Simulation summary

DFT-r2SCAN predicts that hexagonal K₅Pu₃O₁₂ [P6̄2m] has a distance between the nearest plutonium and oxygen atoms of 1.86 Å and a distance between the nearest potassium and oxygen atoms of 2.71 Å.

TM predicts that GdFe2Si2 [I4/mmm] has a mean atomic volume of 14.6 Å^3/atom.

DFT-HSE06 predicts that N on S's site in GeSiS3 [P21/c] (site 4e at 0.22 0.53 0.44) has a transition level ε(1+/0) measured from the VBM of 0.42 eV, a donor ionization energy (1+/0) of 2.48 eV, an acceptor ionization energy (0/1-) of 0.76 eV and a transition level ε(0/1-) measured down from the CBM of 2.14 eV.

DFT-r2SCAN gives Ti3Co5P4 [Pm] an avg. Bader vol. (Ti) of 9.2 Å3, an avg. Bader vol. (Co) of 10.8 Å3 and an avg. Bader vol. (P) of 14.9 Å3.

DFT-r2SCAN predicts that tetragonal Y₃MgNi₂Rh₃ [I4mm] (remark: the magnetic order is undecided) has a maximum on-site magnetic moment of 0.35 Bohr magnetons, a spontaneous magnetization of 0.04 T, a magnitude of the spin polarisation P at the Fermi energy of 14 % and a magnetic energy difference ΔE = E_other − E_FM (lowest-energy other order) of 0.0 meV per magnetic atom.

r2SCAN+rVV10 predicts that trigonal La₂GeI₂ [P3̄m1] has an electron effective mass in the ab plane of 0.31 m_0 and an electron effective mass along [001] of 1.2 m_0.

DFT-r2SCAN gives tetragonal yttrium tetraboride [P4/mbm] (at 600 K) a 50% thermal conductivity accumulation frequency of 97 cm-1 and a 90% thermal conductivity accumulation frequency of 478 cm-1.

DFT-HSE06 gives the (111) surface plane of pyrite-type ruthenium disulfide (terminated by 3 S, with S beneath, from the bulk band edges) a surface electron affinity of 5.44 eV.

DFT-r2SCAN gives monoclinic ScW₂Mo₈ [C2/m] a mean atomic volume of 16.0 Å^3/atom.

AFQMC predicts that B3P2Sb [P-4m2] has a cohesive energy of the solid of 4.761 eV/atom.

r2SCAN+rVV10 predicts that monoclinic Rb₂Nb₂P₂S₁₁ [P2₁/m] has a calculated lowest direct bandgap of 1.36 eV.

DFT (LDA) gives rhombohedral Al₂PSb [R3̄m] (remark: doubtful) an average band velocity magnitude at E_F of 8.572 10⁵ m/s.

DFT (LDA) gives the (010) surface plane of monoclinic Sc₄N₂Se₃ [C2/m] (7.3 Å film) a calculated energy band gap of 1.32 eV.

r2SCAN+rVV10 gives monoclinic K₂NaYBr₆ [P2₁/c] a m_e*[010] of 6.9 m_0, an effective electron mass at 12° to the ab-plane normal of 11 m_0 and a m_e* (12° from [100]) of 13 m_0.

r2SCAN+rVV10 predicts that rhombohedral KErS₂ [R3̄m] has a phonon free energy F_ph(50 K) of 32 meV/atom, a phonon free energy F_ph(100 K) of 29 meV/atom, a phonon free energy F_ph(200 K) of 10 meV/atom, a phonon free energy F_ph(298 K) of -19 meV/atom, a phonon free energy F_ph(600 K) of -150 meV/atom and a phonon free energy F_ph(1000 K) of -383 meV/atom.

r2SCAN+rVV10 gives triclinic C₃₀H₂₄O₄P₂ [P1̄] a principal component of the electric field gradient at the phosphorus site of 6.93 ×10²¹ V/m² and an asymmetry parameter of the electric field gradient at P of 0.22.

r2SCAN+rVV10 predicts that trigonal Ge₂As₂Te₅(0001) with a tetragonal LaOCl(001) overlayer has an interfacial work of separation of 0.219 J/m², a minimum distance across the interface d_min of 3.47 Å and an interfacial dipole energy of 0.0392 eV.

r2SCAN+U+rVV10 gives trigonal (NH₄)₂CrF₅·6H₂O [P3̄c1] a distance between the nearest hydrogen and oxygen atoms of 1.00 Å, a distance between the nearest nitrogen and hydrogen atoms of 1.03 Å, a distance between the nearest hydrogen and fluorine atoms of 1.51 Å and a distance between the nearest chromium and oxygen atoms of 1.99 Å.

r2SCAN+D4 gives tetragonal In₄GaAl₃Sb₈ [I4̄m2] an orientationally averaged effective hole mass (harmonic average) of 0.093 m_0.

DFT-PBEsol predicts that rhombohedral Fe₂Co₂Ni [R3m] (remark: doubtful) has a density of states within about 0.2 eV of the Fermi energy of 1.082 states/eV per atom and a spin polarization ratio near the Fermi energy of -38.04 %.

r2SCAN+rVV10 gives triclinic C₁₁H₁₂AgBrN₂ [P1̄] an E_form of -0.04 eV/atom.

r2SCAN+rVV10 predicts that C14H10FNO2 [P-1] has a mean net atomic charge of C from Bader analysis of 0.22 e, a mean net atomic charge of H from Bader analysis of 0.12 e, a mean net atomic charge of O from Bader analysis of -1.16 e, a mean net atomic charge of N from Bader analysis of -1.29 e and a mean net atomic charge of F from Bader analysis of -0.69 e.

the study of adsorption in HSE06 (starting from r2SCAN+rVV10's structures) gives the (011) surface of Cu2ZnIn2S5 [C2221] (slab: large) an energy of adsorption of CO from the Heyd–Scuseria–Ernzerhof (HSE06) functional of -0.46 eV.

DFT-HSE06 gives LaRhAu2 [I4/mmm] a calculated energy band gap of 0.00 eV.

DFT-r2SCAN gives orthorhombic SrAg₅Ga₇ [Imm2] a worst-axis ρ_0λ of 21.2 ×10⁻¹⁶ Ω m².

HSE06 with spin–orbit coupling predicts that electrons in the conduction band of orthorhombic lanthanum disulfide has a thermopower at 900 K for a doping level of 1e+18 cm⁻³ of -516 uV/K, a thermopower at 900 K for a doping level of 1e+19 cm⁻³ of -320 uV/K and a thermopower at 900 K for a doping level of 1e+20 cm⁻³ of -141 uV/K.

DFT-r2SCAN predicts that MgPt2Ge [Cmcm] has a real part of the dielectric constant at a wavelength of 633 nm of -3.1 and an imaginary part of the dielectric function at 633 nm of 18.

DFT-HSE06 predicts that a Br dopant on a S site (Br_S) in hexagonal rubidium disulfide [P6̄2m] (site 4h at 1/3 2/3 0.18) has a transition level ε(1+/1-) measured from the VBM of 1.04 eV and a transition level ε(1+/1-) measured down from the CBM of 1.64 eV.

r2SCAN+rVV10 predicts that triclinic Ba₂LaGaS₅ [P1̄] has an elastic modulus c44 of 18.7 GPa, an elastic modulus c55 of 19.5 GPa, an elastic modulus c66 of 26.3 GPa, an elastic modulus c14 of 2.8 GPa, an elastic modulus c15 of -1.0 GPa and an elastic modulus c16 of -8.1 GPa.

DFT-r2SCAN predicts that orthorhombic KNa₂GaO₃ [Pnma] has an average on-site IFC (K) of 50 N/m, an average on-site IFC (Na) of 64 N/m, an average on-site IFC (Ga) of 371 N/m and an average on-site IFC (O) of 172 N/m.

r2SCAN+rVV10 gives trigonal ZrPoS [P3m1] an abs. cross section per particle volume (small sphere in water, 400–700 nm) of 17 μm²/μm³ and an abs. cross section per particle volume (small sphere in water, 700–1350 nm) of 4.2 μm²/μm³.

HSE06+D3(BJ) predicts that monoclinic V₂Hf₂S₅Se₃ [Pm] has a calculated energy band gap of 0.00 eV.